{"formula": "tetragonal GaAlAs2 (gallium aluminum arsenide)", "sg": "#115", "case": "temperature: 300", "observed": "Al0.5Ga0.5As (alloy, F-43m): thermal conductivity 11 W/(m K) (alloy)", "xc": "Boltzmann equation in PET-MAD, on a structure that the potential relaxed and DFT didn't", "mean LTC at 300 K (phonon Boltzmann equation, machine-learned force field) [W m⁻¹ K⁻¹]": 39.93, "BTE-calculated κ_latt in the direction of easiest heat flow at 300 K (ML interatomic potential) [W m⁻¹ K⁻¹]": 41.53, "Boltzmann-transport lattice thermal conductivity κl along the poorest-conducting direction at 300 K from a machine-learned force field [W m⁻¹ K⁻¹]": 36.74, "κL anisotropy (max/min) at 300 K from the phonon BTE with an ML potential": 1.13, "isotopically pure mean κL at 300 K (MLIP, BTE) [W m⁻¹ K⁻¹]": 40.64, "average phonon linewidth as a percentage of frequency at 300 K from a BTE calculation with a machine learning potential (MLP) [%]": 0.40}